| crystal | symmetry | case | theory | result |
|---|---|---|---|---|
| TbNiGa4 | Cmcm | - | r²SCAN with the coupling to phonons | r2SCAN Sommerfeld coefficient 6.43 mJ/(mol K²) |
| ZnCu₂SiSSe₃ | No. 8 | (001) biaxial strain, ε = +1.6% | PBEsol | lowest zone-center optical phonon frequency (negative if imaginary) 63.77 1/cm |